[DFT-r2SCAN] 4H-silicon carbide, complex of a sulfur-for-carbon substitution and a gallium-for-silicon substitution (S_{C}–Ga_{Si}) (remark: at or just beyond a band edge in HSE06): (−1/0) thermodynamic transition level above the valence band edge = 2.72 eV
[Stillinger-Weber (force field)] Cd2Zn3S2Se3 in Imm2, No. 44, +1.5% biaxial strain in the (001) plane: volume = 23.8 A^3/atom